First-principles data

| crystal | space group | theory | result |
|---|---|---|---|
| Pt$_3$Ir$_5$Si$_4$ | #156 | MACE-MPA-0 (machine-learned potential) | conventional cell volume 180.0 Å³; number of atoms in the cell 12; volume per atom 15.00 Å³ |
| Na$_2$NiAs$_2$ | #63 | DFT-LDA | cell volume 387.8 Å³; number of atoms in the cell 20 |
| Ag$_6$GeO$_4$(SO$_4$) | #141 | r2SCANh | cell volume V 894.1 Å³; number of atoms in the cell 64 |
| YNiHgGe2 | I-4m2 | HISS | unit cell volume 183.0 Å³; number of atoms in the cell 10 |
| Al$_2$Si$_2$O$_7$ | #12 | r2SCAN+D3(BJ) | unit-cell volume (22 atoms) 213.3 Å³ |
| SiTa | I-4m2 | DFT (PBE) | conventional cell volume 67.29 Å³; number of formula units Z 2 |
| BaIrGe$_3$ | #63 | r2SCAN meta-GGA | conventional cell volume (20 atoms) 436.4 Å³ |
| alpha-quartz SiO2 | P3221 | non-SCC DFTB (tight binding) | cell volume (Z = 3) 110.6 Å³ |
| Ga$_2$AlSbAs$_2$ | #6 | MACE-MPA-0 (machine-learned potential) | unit cell volume 305.8 Å³; number of atoms in the cell 12; volume per atom 25.49 Å³ |
| Rb$_2$Au$_2$SeS | #38 | DFT-LDA | conventional cell volume 337.5 Å³; number of formula units Z 2; volume per atom 28.12 Å³ |
| YB$_6$ | #221 | PET-MAD-S 1.6 (machine-learned potential) | cell volume V (7 atoms) 67.35 Å³ |
| TlCdCl3 | Pm-3m | r2SCAN+rVV10 | cell volume (5 atoms) 136.2 Å³ |
| HfV$_2$Nb$_2$N$_5$ | #160 | DFT (PBEsol) | unit cell volume (hexagonal axes, 30 atoms) 295.9 Å³; volume per atom 9.864 Å³ |
| Hg$_2$WO$_4$ | #15 | r2SCANh | conventional cell volume 456.7 Å³; number of formula units Z 4 |
| Al$_4$PAs$_3$ | #12 | r2SCAN+SOC | cell volume (16 atoms) 282.2 Å³ |
| Rh$_2$AgSn | #225 | DFT-LDA | unit cell volume (Z = 4) 243.0 Å³; volume per atom 15.19 Å³ |